Calculated properties

HSE06 run on Bi8In3Nb4AsO28 (P2/m) finished: net moment = 0.00 μB/formula unit
r2SCAN run on VSbO4 (I41md) finished: net moment = 2.00 μB/formula unit